Computed values

formula, space group, system, theory, remark, result
Ba4Mg3Ga2, C2/m, -, r2SCAN, -, "resistivity × MFP, worst axis 58.2 ×10⁻¹⁶ Ω m²; transport spin polarisation 1 %"
Sc4AsTe2Se, P2/m, -, r2SCAN, -, interband ε2 at 3 eV 6.1; interband ε2 at 5 eV 8.7
SrPd2Ag3, P6/mmm, -, "r²SCAN, with independent particles", -, imaginary refractive index k of the film at 365 nm 2.34; Re(ñ) of the film at 365 nm 1.98
Sc4C3P, R-3m, -, PET-OMat-S (machine-learned potential), -, cell volume per atom 14 Å³/atom
Sr2Ag2S2Se, C2/m, -, r2SCAN, -, static dielectric constant κ 12
Mg2SiSe4, Pnma, "point defect Si_Se, 8d site (0.17, 0.52, 0.25), growth conditions most favorable to the defect", r²SCAN with HSE06 band edges, further charges may be stable, energy of defect formation with the Fermi level at the gap centre 3.23 eV
(-112) SrRh2(P2O7)2 surface, P-1, "outermost layer O, subsurface half a plane of O and O, from the bulk band edges", r2SCAN, -, surface EA 4.9 eV
PdInTe, F-43m, -, r2SCAN, -, CIE 1976 lightness 77; a* coordinate in CIELAB color space -4; CIELAB b* -1; chroma in the CIE L*a*b* colour space 5
Zr6RuO, P-1, -, r2SCAN, -, width of the hyperbolic energy window 0.00 eV; C* (CIE L*C*h) 2; perceptual lightness L* 79; redness (a*) 0.00; colour coordinate b* 2; smallest principal value of ħω_p 2.05 eV
CaZn2Ga2, I4/mmm, -, r2SCAN, -, "resistivity × MFP, worst axis 13.5 ×10⁻¹⁶ Ω m²"
ScNiB4, Pbam, -, r2SCAN, -, ρ_calc 4.66 g/cm3; decomposition energy ΔEd (compound minus competing phases) -29 meV atom⁻¹; cohesive energy (E_coh) 6.18 eV per atom; DOS at EF 0.30 per eV per atom
D03 Cu3Al, -, -, EAM (force field), -, frequency of the lowest Γ-point optical mode (negative values denote imaginary frequencies) 224.1 cm^-1